First-principles data

monoclinic CaC2-II
functional: r2SCAN
remark: doubtful: it includes the strain energy of another functional's geometry
ΔE relative to I4/mmm: -3.55 meV/atom

Ni2CuIn [Fm-3m]
functional: RPA@r²SCAN
ΔE relative to I4/mmm: 16.51 meV/atom